First-principles data

With PBEsol, we obtain for BaNb2O6 (P-31m) a unit cell volume (Z = 1) of 137.6 Å³.
Calculations on Ni4Al (I4/m) with r²SCAN yield a unit cell volume of 109.2 Å³ and a number of formula units Z of 2.
Calculations on B2AsN (I-42d) with r²SCAN yield a unit cell volume (16 atoms) of 149.4 Å³.
With PBEsol, we obtain for KCuO2 (C2/m) a unit cell volume (Z = 2) of 116.5 Å³.
With PBEsol, we obtain for ScMo2B6 (R-3m) a unit cell volume (hexagonal axes) of 238.9 Å³ and a number of atoms in the cell of 27.
With r²SCAN, we obtain for MgZnTe2 (I-42d) a unit cell volume (16 atoms) of 499.8 Å³.
Calculations on WSi2B2 (Aea2) with r²SCAN yield a unit cell volume of 223.0 Å³ and a number of atoms in the cell of 20.
With PET-OMat-S (machine-learned potential), we obtain for PtNiAl2 (P21) a unit cell volume of 109.4 Å³ and a number of formula units Z of 2.
With PET-OMAD-S (machine-learned potential), we obtain for In4SbAs3 (Pm-3m) a unit cell volume of 191.6 Å³ and a number of formula units Z of 1.
Calculations on Rb2Se5 (C2/m) with r2SCAN+rVV10 yield a unit cell volume of 425.0 Å³ and a number of formula units Z of 2.
Calculations on Ba5PbGe2 (I4/mcm) with r²SCAN yield a unit cell volume (32 atoms) of 1300 Å³.
With PBEsol, we obtain for Ca2PF (Pmmn) a unit cell volume of 165.7 Å³, a number of formula units Z of 2 and a volume per atom of 20.72 Å³.
Calculations on Cr3Co4CuO12 (Im-3) with PBE+U yield a unit cell volume of 373.2 Å³ and a number of atoms in the cell of 40.
Calculations on RbKCa2Sb2 (P4mm) with PBEsol yield a unit cell volume of 231.4 Å³, a number of formula units Z of 1 and a volume per atom of 38.56 Å³.
Calculations on In2Ga2AlAs5 (Imm2) with PBEsol yield a unit cell volume (20 atoms) of 497.0 Å³.
Calculations on half-Heusler MgAuSn with PET-OMAD-S (machine-learned potential) yield a unit cell volume of 263.6 Å³ and a number of formula units Z of 4.